{"compound": "corundum-type Mg4Ta2O9", "system": "ion: Mn2+", "method": "r2SCAN+U, scaled to measurement", "Eem(Mn²⁺) from r²SCAN+U [eV]": 1.681}
{"compound": "LaGaBi2", "space_group": "P6/mmm", "method": "HSE06", "theoretical energy gap including spin-orbit interaction [eV]": 0.00}